mBEEF gives Ge5C3 in R3m, rhombohedral a DOS within ~0.2 eV of E_F of 0.174 states/eV per atom. DFT-r2SCAN gives Si(110) with a NiSi overlayer, with interfacial Li a γ_int of 1.04 J/m². DFT-r2SCAN gives BaPd(IO3)4 in P1, triclinic a B_0 of 22 GPa. r2SCAN+rVV10 predicts that 3C-Ag(111) on a monoclinic Ca3V2O8(11-2) substrate has a shortest distance across the interface of 2.36 Å and an interface dipole of 0.571 eV. DFT-r2SCAN gives SrMg2AsP in P-3m1 (2 + 2 superlattice) a density of 3.340 g/cm^3, a mean nearest-neighbor separation of 2.739 Å, a lattice parameter along the a axis of 4.353 Å, a lattice constant c of 14.67 Å, a mean bond length at the As site for 4-fold coordination of 2.660 Å and a mean bond length at the P site for 4-fold coordination of 2.624 Å. DFT-r2SCAN predicts that (Al,In)O_x-inserted amorphous SiO2/HfO2 (inserted cations: 75% Al, 25% In) (remark: a learned potential made the glass) has a threshold voltage shift of 0.015 V, an extra thickness of 2.10 Å and a formation energy per cation from the crystalline oxide of 0.422 eV. DFT-r2SCAN predicts that CaLaNiPd in Amm2, orthorhombic has a DOS at the Fermi level of 0.56 per eV per atom. r2SCAN+rVV10 predicts that Bi3Sb in Pmm2, orthorhombic has a DOS at the Fermi level of 0.075 per eV per atom. LC-ωPBE gives MgWO4 in I41/a a computed bandgap energy of 9.90 eV. As measured, MgWO4 (wolframite, P2/c) has a band gap of 4.06 eV (direct, optical absorption). r2SCAN+rVV10 gives Fr2YInCl6 in Fm-3m an Y 4d electron count per atom (filled states) of 1.7, an In 5s electron count per atom (filled states) of 1.9, a VBM-referenced center of mass of the occupied In 5s partial DOS of -2.02 eV, an In 5p electron count per atom (filled states) of 0.9, a Cl 3p electron count per atom (filled states) of 5.5 and a VBM-referenced center of mass of the occupied Cl 3p partial DOS of -3.08 eV. r2SCAN+SOC gives p-type transport in SbAsTeSe2 in R3m, rhombohedral (remark: The undoped crystal's own electrons and holes change the coefficient by 10 μV/K or more up to 10¹⁹ per cm³ at 600 K and up to 10²⁰ at 900 K, and the second set's often at heavier doping and lower temperature too. Those values hang on the gap, and on giving electrons and holes the same relaxation time. r2SCAN usually makes a gap too narrow. HSE06 gives these bands a gap of 0.32 eV) a maximum S²σ/τ at 300 K of 23 ×10¹⁰ W/(m K² s) and a maximum S²σ/τ at 600 K of 52 ×10¹⁰ W/(m K² s). DFT-r2SCAN predicts that the 99Ru Mössbauer spectrum of AcRuPN in P4/nmm has an isomeric shift of ruthenium referred to Ru metal of -0.39 mm/s, a quadrupolar coupling constant at the Ru nucleus of 0.12 mm/s, a ruthenium electric field gradient (V_zz) of 1.56 ×10²¹ V/m² and a Ru-site field-gradient asymmetry parameter of 0.00. MACE-MPA-0 (machine-learned potential) gives Ga4Al3P4As3 in R3m, rhombohedral an isotropic shear modulus μ (Hill approximation) of 39.62 GPa, a Hill-averaged Young's modulus of 102.4 GPa, an elastic constant C11 of 142.3 GPa, an elastic constant C12 of 57.04 GPa, an elastic constant C13 of 47.26 GPa and an elastic constant C33 of 152.7 GPa. r2SCAN+D3(BJ) predicts that POFCl2 in P21/c, monoclinic (at 2 GPa) has a computed bandgap energy of 5.91 eV. BEEF-vdW predicts that PtSn2S5Se in P3m1, trigonal (remark: doubtful: it relaxed to a cell whose proportions differ from the given one's by over 8%) has a ΔH_f of -0.41 eV/atom. r2SCAN+U predicts that Sr2MgFeO6 in Fm-3m, cubic has a L* of 63, a CIELAB a* (+ red, − green) of -4, a yellowness (b*) of -11 and a chroma (C*_ab) of 12.